| compound | symmetry | case | theory | remark | result | expt. |
|---|---|---|---|---|---|---|
| Ca$_{3}$Au$_{8}$Bi | R3m | - | r2SCAN | - | energy above hull 70 meV/atom; cohesive energy 3.55 eV/atom; states at Fermi level 0.34 per eV per atom; unenhanced Sommerfeld coefficient 9.7 mJ/(mol K²); density 12.37 g/cm³; formation energy with spin-orbit coupling -0.570 eV/atom | - |
| L21 Au$_{2}$MnAl | - | - | r2SCAN | - | energy above hull 16 meV/atom; cohesive energy 3.78 eV/atom; states at Fermi level 0.36 per eV per atom; unenhanced Sommerfeld coefficient 3.40 mJ/(mol K²); density 12.25 g/cm³; formation energy with spin-orbit coupling -0.389 eV/atom | - |
| CaZnOSe | P6$_{3}$mc | - | r2SCAN | - | isochoric heat capacity (50 K) 23.6 J/(mol K); isochoric heat capacity (100 K) 52.8 J/(mol K); isochoric heat capacity (200 K) 79.2 J/(mol K); isochoric heat capacity (298 K) 88.8 J/(mol K); isochoric heat capacity (600 K) 96.8 J/(mol K); isochoric heat capacity (1000 K) 98.8 J/(mol K) | - |
| VSbO5 | Cc | - | r2SCAN, harmonic, at constant volume | - | harmonic heat capacity at 298 K by r2SCAN 127.4 J/(mol K) | - |
| CaNi$_{9}$Zn$_{2}$ | P4/mbm | - | r2SCAN | - | energy above hull 6 meV/atom; cohesive energy 4.03 eV/atom; states at Fermi level 0.60 per eV per atom; unenhanced Sommerfeld coefficient 16.8 mJ/(mol K²); density 7.74 g/cm³ | - |
| AgNb$_{2}$B$_{6}$ | P6/mmm | - | PBEsol+DMFT | - | electronic heat capacity coefficient γ 7.713 mJ/(mol K²) | - |
| Sc$_{4}$Ni$_{2}$PdCu | R$\bar{3}$m | - | r2SCAN | - | energy above hull 9 meV/atom; cohesive energy 4.70 eV/atom; states at Fermi level 0.60 per eV per atom; unenhanced Sommerfeld coefficient 11.28 mJ/(mol K²); density 5.87 g/cm³ | - |
| LaMg2Pd | Cmcm | - | r2SCAN | - | isochoric heat capacity (50 K) 37.2 J/(mol K); isochoric heat capacity (100 K) 68.8 J/(mol K); isochoric heat capacity (200 K) 89.6 J/(mol K); isochoric heat capacity (298 K) 94.8 J/(mol K); isochoric heat capacity (600 K) 98.4 J/(mol K); isochoric heat capacity (1000 K) 99.2 J/(mol K) | - |
| Mg$_{4}$Cu$_{2}$Ga$_{3}$ | C2/m | - | r2SCAN | - | energy above hull 78 meV/atom; cohesive energy 2.69 eV/atom; states at Fermi level 0.28 per eV per atom; unenhanced Sommerfeld coefficient 6.03 mJ/(mol K²); density 4.60 g/cm³ | - |
| YMgPt | Pnma | - | r2SCAN | - | energy above hull 0.0 meV/atom; cohesive energy 4.85 eV/atom; states at Fermi level 0.49 per eV per atom; unenhanced Sommerfeld coefficient 3.45 mJ/(mol K²); density 8.04 g/cm³; formation energy with spin-orbit coupling -1.001 eV/atom | - |
| Y$_{8}$Rh$_{3}$Pt$_{2}$ | Cmmm | - | r2SCAN | - | energy above hull 55 meV/atom; cohesive energy 5.50 eV/atom; states at Fermi level 0.84 per eV per atom; unenhanced Sommerfeld coefficient 25.9 mJ/(mol K²); density 7.30 g/cm³; formation energy with spin-orbit coupling -0.839 eV/atom | - |
| LaTi2Zn | P4/mmm | - | PBEsol+DMFT | - | electronic heat capacity coefficient γ 10.608 mJ/(mol K²) | - |
| non-crystalline (In$_{2}$O$_{3}$)$_{0.417}$(Ga$_{2}$O$_{3}$)$_{0.25}$(GeO$_{2}$)$_{0.333}$ | - | - | r2SCAN+rVV10 | a learned potential made the glass | vibrational entropy at 300 K 2.48 k_B per atom; zero-point energy 67.6 meV/atom | - |
| Y3CoC4 | C2/m | - | PBEsol+DMFT | - | electronic heat capacity coefficient γ 4.936 mJ/(mol K²) | - |
| Sc4PdPt5 | C2/m | - | r2SCAN | - | energy above hull 38 meV/atom; cohesive energy 6.04 eV/atom; states at Fermi level 0.52 per eV per atom; unenhanced Sommerfeld coefficient 12.3 mJ/(mol K²); density 11.86 g/cm³; formation energy with spin-orbit coupling -1.151 eV/atom | - |
| palladium (Pd) | Fm$\bar{3}$m | - | PBEsol+DMFT | - | electronic heat capacity coefficient γ 6.721 mJ/(mol K²) | Sommerfeld coefficient 9.3 mJ/(mol K²) (data above 1 K) |
| TiNbMoZn | P4mm | - | r2SCAN | - | energy above hull 37 meV/atom; cohesive energy 4.71 eV/atom; states at Fermi level 0.86 per eV per atom; unenhanced Sommerfeld coefficient 8.16 mJ/(mol K²); density 7.83 g/cm³ | - |
| Ga$_{4}$CO$_{4}$ | Cmc2$_{1}$ | - | r2SCAN | - | isochoric heat capacity (50 K) 24.3 J/(mol K); isochoric heat capacity (100 K) 68.4 J/(mol K); isochoric heat capacity (200 K) 127.8 J/(mol K); isochoric heat capacity (298 K) 163.8 J/(mol K); isochoric heat capacity (600 K) 204.3 J/(mol K); isochoric heat capacity (1000 K) 216.9 J/(mol K) | - |
| CdHgO2 | R-3m | - | PBEsol | - | lowest optical phonon at the zone centre (negative if imaginary) 84.57 cm⁻¹; mean linear thermal expansion coefficient at 300 K 7.854 10⁻⁶/K; thermal expansion coefficient across the c axis at 300 K 9.686 10⁻⁶/K; thermal expansion coefficient along the c axis at 300 K 4.190 10⁻⁶/K; mean Grüneisen parameter at 300 K 0.850; heat capacity at constant pressure at 300 K 85.68 J/(mol K) | - |
| Ca$_{2}$Ti$_{3}$O$_{8}$ | C2/m | - | r2SCAN, harmonic | - | ratio of the lowest phonon gap's upper edge to its lower (1 if there is no gap) by r2SCAN 1; zero-point energy by r2SCAN 69.1 meV per atom; vibrational entropy at 298 K by r2SCAN 230 J/(mol K) | - |
| CaRh$_{2}$Si$_{2}$ | I4/mmm | - | r2SCAN | - | energy above hull 0.0 meV/atom; cohesive energy 5.51 eV/atom; states at Fermi level 0.28 per eV per atom; unenhanced Sommerfeld coefficient 3.30 mJ/(mol K²); density 6.04 g/cm³ | - |
| non-crystalline Si$_{0.62}$B$_{0.27}$Ba$_{0.11}$O$_{1.298}$N$_{0.305}$ | - | - | r2SCAN+rVV10 | a learned potential made the glass | vibrational entropy at 300 K 1.78 k_B per atom; zero-point energy 107 meV/atom | - |
| amorphous Si50La33B17 oxide | - | - | r2SCAN+rVV10 | a learned potential made the glass | vibrational entropy at 300 K 2.13 k_B per atom; zero-point energy 91.7 meV/atom | - |
| TiCo2Si | Fm-3m | (110) surface, 8.0 Å film | PBEsol+DMFT | - | electronic heat capacity coefficient γ 15.484 mJ/(mol K²) | - |
| TaNi$_{2}$Te$_{2}$ | Pnma | 2D sheet, 2 layers | PBEsol+DMFT | - | electronic heat capacity coefficient γ 6.385 mJ/(mol K²) | - |
| RuCoSi | P4/nmm | +3% biaxial strain in the (001) plane, other dimensions held | PBEsol+DMFT | - | electronic heat capacity coefficient γ 15.717 mJ/(mol K²) | - |
| LaMn$_{2}$Ir$_{3}$ | P6/mmm | - | r2SCAN | - | cohesive energy 5.84 eV/atom; states at Fermi level 0.57 per eV per atom; unenhanced Sommerfeld coefficient 8.04 mJ/(mol K²); density 13.07 g/cm³; formation energy with spin-orbit coupling -0.546 eV/atom | - |
| Ba$_{2}$S$_{3}$ | I4$_{1}$md | - | r2SCAN+rVV10 | - | static bulk modulus 38 GPa; bulk modulus at 0 K 37 GPa; bulk modulus at 300 K 35 GPa; heat capacity at constant pressure at 300 K 121.0 J/(mol K); specific heat at 300 K 0.326 J/(g K) | - |
| YAgZn$_{3}$ | Cmcm | - | r2SCAN | - | energy above hull 62 meV/atom; cohesive energy 2.56 eV/atom; states at Fermi level 0.55 per eV per atom; unenhanced Sommerfeld coefficient 6.50 mJ/(mol K²); density 7.01 g/cm³ | - |
| CaCrAl$_{11}$ | C2/m | - | r2SCAN | - | energy above hull 30 meV/atom; cohesive energy 3.58 eV/atom; states at Fermi level 0.37 per eV per atom; unenhanced Sommerfeld coefficient 11.4 mJ/(mol K²); density 2.91 g/cm³ | - |
| TbNi10Si2 | P4/nmm | - | r2SCAN | - | energy above hull 16 meV/atom; states at Fermi level 0.78 per eV per atom; unenhanced Sommerfeld coefficient 23.9 mJ/(mol K²); density 8.77 g/cm³; net moment without 4f moments 1 μB per formula unit | - |
| BaAgGa$_{6}$ | P4/mmm | - | r2SCAN | - | energy above hull 1 meV/atom; cohesive energy 3.06 eV/atom; states at Fermi level 0.28 per eV per atom; unenhanced Sommerfeld coefficient 5.28 mJ/(mol K²); density 6.54 g/cm³ | - |